HSE06 hybrid DFT run on Ca5Ge3 (I4/mcm, #140) (remark: doubtful: the average over energy may be far from the value at the Fermi level itself, and can even change the other way) finished: D(E) averaged from about 0.4 eV below to about 0.4 eV above EF = 0.391 states/eV per atom
r2SCAN+rVV10 run on Ba2ZnSb (Amm2, #38) finished: V/N = 37 A^3/atom
HSE06 hybrid DFT run on BaAs (C2/m, #12) finished: calculated Eg^dir = 0.47 eV, calculated fundamental gap including spin–orbit effects = 0.43 eV, calculated smallest same-k valence-to-conduction gap with SOC = 0.47 eV
r2SCAN+SOC run on Ba4B2ON4 (Cmce), electrons finished: thermopower at 600 K for a doping level of 1e+18 cm⁻³ = -697 uV/K, thermopower at 600 K for a doping level of 1e+19 cm⁻³ = -499 uV/K, thermopower at 600 K for a doping level of 1e+20 cm⁻³ = -301 uV/K, thermopower at 600 K for a doping level of 1e+21 cm⁻³ = -107 uV/K
r2SCAN meta-GGA run on Cr2MnAl (P4mm) finished: mean imaginary part of the interband dielectric function from 800 to 2500 nm = 20
r2SCAN+rVV10 run on CsLiPb2Br6 (R3, #146) finished: EFG Vzz (Cs) = 6.24 ×10²¹ V/m², Cs quadrupolar asymmetry parameter ηQ = 0.00, Cs quadrupolar coupling constant CQ (absolute value) = 0.517 MHz, maximum cesium nuclear quadrupole resonance (NQR) frequency = 0.111 MHz, EFG Vzz (Li) = 0.00 ×10²¹ V/m²
r2SCAN+rVV10 run on non-crystalline Zr0.45Sc0.29Ta0.19Mg0.07O1.88 (remark: a learned potential made the glass) finished: optical dielectric constant = 4.52, static dielectric constant κ = 21.5
r2SCAN+rVV10 run on Sc3Bi2Te (C2/m, #12) finished: colour parameter L* = 70, CIE 1976 a* coordinate = 0.00, b* = -2, CIELAB chroma C* = 2
r2SCAN meta-GGA run on YCdCr2O8 (I-4m2) finished: T_Curie = 69 K, magnetic transition temperature (MFA) = 84 K, ΘCW = 84 K, width of the magnon spectrum = 57 meV
HSE06 hybrid DFT run on CuSnBi (F-43m, #216) finished: calculated Eg = 0.0 eV
r2SCAN meta-GGA run on Ti2FePtSb2 (I-42d) finished: max. polar LO freq. = 326 1/cm
r2SCAN meta-GGA run on NaAuO2 (sodium aurate) (Cmcm, #63), at T = 300 K finished: a-axis κph within one 100 nm crystallite = 1.6 W/m-K, κL ∥ b (within one 100 nm grain) = 1.9 W/m-K, lattice thermal conductivity along the c axis within a single 100 nm grain = 12 W/m-K
DFT (PBEsol) run on Cu3BiSe4 (P-43m, #215) finished: formation energy from the elements = -0.2 eV/atom
r2SCAN+rVV10 run on Immm V3B4(001) on top of Fm-3m TaC(100) finished: work of separation = 3.56 J m⁻², shortest nearest-neighbour distance across the interface = 1.66 Å, contact potential difference (CPD) = 0.55 eV
r2SCAN+U run on YCr2O6 (P-31m, #162) finished: ε2 at 3 eV excluding the intraband (Drude) term = 1.5, ε2 at 5 eV excluding the intraband (Drude) term = 5.8
r2SCAN, from the optical spectrum run on CaY5P2S4 (P-3m1, #164) finished: free-carrier plasma frequency ωp = 4.20 eV